Calculated properties

Q: What does r²SCAN give for Sr3Pt2Sn3 [Cmcm]?
A: The interband ε2 (3 eV) is 8.7 and the interband ε2 (5 eV) is 5.8.

Task: estimate the r²SCAN result for Ba2Cu2Al [Immm].
Answer: interband ε2 (0.5 eV) 47, interband ε2 (0.75 eV) 31, interband ε2 (1 eV) 30, interband ε2 (1.25 eV) 21, interband ε2 (1.5 eV) 19 and interband ε2 (2 eV) 12

Q: What does r²SCAN give for La2Ni4SnSb3 [P-4m2]?
A: The interband ε2 (3 eV) is 11 and the interband ε2 (5 eV) is 9.1.

Task: estimate the r²SCAN result for Sc3MgCu2 [P4/mmm].
Answer: interband ε2 (0.5 eV) 62, interband ε2 (0.75 eV) 41, interband ε2 (1 eV) 25, interband ε2 (1.25 eV) 18, interband ε2 (1.5 eV) 18 and interband ε2 (2 eV) 11

Task: estimate the r²SCAN result for Sc8P3NS3 [R-3m].
Answer: interband ε2 (3 eV) 7.6 and interband ε2 (5 eV) 7.0

Task: estimate the r²SCAN result for Rh3Ge [I4/mcm].
Answer: interband ε2 (3 eV) 18 and interband ε2 (5 eV) 8.0

Q: What does r2SCAN+rVV10 give for La8SiP3Cl4 [R-3m]?
A: The interband ε2 (3 eV) is 5.0 and the interband ε2 (5 eV) is 5.6.

Q: What does r²SCAN give for ErPtGe2 [Immm]?
A: The interband ε2 (0.5 eV) is 32, the interband ε2 (0.75 eV) is 26, the interband ε2 (1 eV) is 22, the interband ε2 (1.25 eV) is 16, the interband ε2 (1.5 eV) is 18 and the interband ε2 (2 eV) is 19.

Q: What does r²SCAN give for La2Pd2Al [P4/mbm]?
A: The interband ε2 (0.5 eV) is 68, the interband ε2 (0.75 eV) is 60, the interband ε2 (1 eV) is 31, the interband ε2 (1.25 eV) is 25, the interband ε2 (1.5 eV) is 20 and the interband ε2 (2 eV) is 17.

Q: What does r²SCAN give for Y2IrAu3Al4 [P-4m2]?
A: The interband ε2 (0.5 eV) is 76, the interband ε2 (0.75 eV) is 50, the interband ε2 (1 eV) is 34, the interband ε2 (1.25 eV) is 23, the interband ε2 (1.5 eV) is 17 and the interband ε2 (2 eV) is 12.

Task: estimate the r²SCAN result for BaIrSn3 [I4mm].
Answer: interband ε2 (3 eV) 11 and interband ε2 (5 eV) 8.9

Q: What does r²SCAN give for Ti6VIr5 [Cmmm]?
A: The interband ε2 (3 eV) is 18 and the interband ε2 (5 eV) is 14.

Task: estimate the r²SCAN result for HfMn2 [R-3m].
Answer: interband ε2 (0.5 eV) 50, interband ε2 (0.75 eV) 40, interband ε2 (1 eV) 34, interband ε2 (1.25 eV) 31, interband ε2 (1.5 eV) 28 and interband ε2 (2 eV) 24

Q: What does r²SCAN give for LaIn [Cmcm]?
A: The interband ε2 (3 eV) is 11 and the interband ε2 (5 eV) is 7.6.

Task: estimate the r²SCAN result for La2CuIn [P4/mmm].
Answer: interband ε2 (3 eV) 9.6 and interband ε2 (5 eV) 6.6

Task: estimate the r²SCAN result for Ru2TaSn [I4/mmm].
Answer: interband ε2 (3 eV) 34 and interband ε2 (5 eV) 12

Task: estimate the r²SCAN result for Cu3Ag [Cmmm].
Answer: interband ε2 (3 eV) 6.0 and interband ε2 (5 eV) 5.3

Task: estimate the r²SCAN result for PtCu4Au5 [P4/mmm].
Answer: interband ε2 (3 eV) 7.9 and interband ε2 (5 eV) 4.9

Q: What does r²SCAN give for CaAl3 [Pmmn]?
A: The interband ε2 (0.5 eV) is 47, the interband ε2 (0.75 eV) is 29, the interband ε2 (1 eV) is 38, the interband ε2 (1.25 eV) is 44, the interband ε2 (1.5 eV) is 36 and the interband ε2 (2 eV) is 28.

Task: estimate the r²SCAN result for La2Mn3Cu9P7 [P-6].
Answer: interband ε2 (0.5 eV) 11, interband ε2 (0.75 eV) 11, interband ε2 (1 eV) 13, interband ε2 (1.25 eV) 18, interband ε2 (1.5 eV) 20 and interband ε2 (2 eV) 22

Task: estimate the r²SCAN result for Mg8IrAg2 [Immm].
Answer: interband ε2 (0.5 eV) 94, interband ε2 (0.75 eV) 65, interband ε2 (1 eV) 40, interband ε2 (1.25 eV) 26, interband ε2 (1.5 eV) 18 and interband ε2 (2 eV) 14

Q: What does r²SCAN give for YRh3P [I4mm]?
A: The interband ε2 (3 eV) is 14 and the interband ε2 (5 eV) is 5.9.

Task: estimate the r²SCAN result for ScNiRuSn [F-43m].
Answer: interband ε2 (3 eV) 9.8 and interband ε2 (5 eV) 9.9

Task: estimate the r²SCAN result for BaCa2LaIn4 [R-3m].
Answer: interband ε2 (3 eV) 6.7 and interband ε2 (5 eV) 5.3

Task: estimate the r²SCAN result for Ba5ZnIn4 [P4/mmm].
Answer: interband ε2 (0.5 eV) 40, interband ε2 (0.75 eV) 32, interband ε2 (1 eV) 21, interband ε2 (1.25 eV) 17, interband ε2 (1.5 eV) 21 and interband ε2 (2 eV) 14

Task: estimate the r²SCAN result for NiCu4Au [C2/m].
Answer: interband ε2 (0.5 eV) 57, interband ε2 (0.75 eV) 29, interband ε2 (1 eV) 28, interband ε2 (1.25 eV) 30, interband ε2 (1.5 eV) 24 and interband ε2 (2 eV) 16

Q: What does r²SCAN give for Ti4Nb4Mo [I4/mmm]?
A: The interband ε2 (3 eV) is 16 and the interband ε2 (5 eV) is 13.

Q: What does r²SCAN give for Ti6RuTe2 [P-62m]?
A: The interband ε2 (3 eV) is 19 and the interband ε2 (5 eV) is 7.9.

Task: estimate the r²SCAN result for Mg6InSn2 [Immm].
Answer: interband ε2 (3 eV) 7.5 and interband ε2 (5 eV) 1.4

Q: What does r²SCAN give for SrPd2Ag10 [Fmmm]?
A: The interband ε2 (3 eV) is 5.5 and the interband ε2 (5 eV) is 3.7.

Q: What does r²SCAN give for Ti4Ta2Nb2W [P-1]?
A: The interband ε2 (0.5 eV) is 124, the interband ε2 (0.75 eV) is 79, the interband ε2 (1 eV) is 52, the interband ε2 (1.25 eV) is 33, the interband ε2 (1.5 eV) is 22 and the interband ε2 (2 eV) is 14.

Q: What does r²SCAN give for Ti2MoSn [Cmcm]?
A: The interband ε2 (3 eV) is 21 and the interband ε2 (5 eV) is 9.2.